Crystal; Space group; Method; Electron band mass [mₑ]
C18H12FNO3; No. 2; r2SCAN+rVV10; 5.50
BaSrSiS4; No. 11; r2SCAN+rVV10; 1.10